Calculated properties

When Nb3Mn2Ag (P4/mmm) is calculated with HSE06, the unit cell volume is 92.54 Å³ and the number of atoms in the cell is 6.
We ran rMS-RPBEl on trigonal Ir2Pt7 (P-31m) and found that its cell volume is 132.7 Å³ and its number of formula units Z is 1.
When orthorhombic CsCrO3Cl (Pnma) is calculated with r2SCAN, the unit cell volume is 522.0 Å³ and the number of formula units Z is 4.
When orthorhombic GaO (Pnnm) is calculated with r2SCAN, the volume of the unit cell is 118.2 Å³ and the number of atoms in the cell is 8.
We ran r2SCAN on alpha-P4S3 (Pnma) and found that its unit cell volume (Z = 8) is 1512 Å³ and its volume per atom is 27.00 Å³.
When tetragonal LiZnNO4 (I-4) is calculated with MS-PBEl, the unit-cell volume is 151.2 Å³ and the number of atoms in the cell is 14.
When monoclinic AlSe (C2/m) is calculated with rev-vdW-DF2, the unit-cell volume is 206.0 Å³ and the number of formula units Z is 4.
When trigonal Ga4Al4Te3SeS4 (P3m1) is calculated with r²SCAN+D3(BJ), the unit cell volume is 404.8 Å³ and the number of atoms in the cell is 16.
When rhombohedral Li2Lu2Pd2SnSi (R3m) is calculated with HSE06, the volume of the conventional unit cell (hexagonal axes) is 411.1 Å³ and the number of formula units Z is 3.
When InSnTe3 (P-31m) is calculated with optPBE-vdW, the cell volume (10 atoms) is 364.5 Å³ and the volume per atom is 36.45 Å³.
When zincblende AlSb is calculated with PBE, the unit cell volume (8 atoms) is 241.1 Å³.
We ran PBEsol on tetragonal PtPd2In (P4/mmm) and found that its conventional cell volume (Z = 1) is 62.92 Å³.
When tetragonal KNaGeF6 (P4/nmm) is calculated with r2SCAN, the cell volume V (18 atoms) is 274.0 Å³.
We ran PBE+D3 on tetragonal CdHgBr4 (P-4m2) and found that its volume of the unit cell is 203.2 Å³, its number of formula units Z is 1 and its volume per atom is 33.86 Å³.
When Heusler MnFe2Al (Fm-3m) is calculated with LDA (remark: not the ground state), the cell volume (Z = 4) is 170.5 Å³.
When cubic CaO2 (Pa-3) is calculated with SevenNet-0 (machine-learned potential), the volume of the conventional unit cell is 161.6 Å³ and the number of atoms in the cell is 12.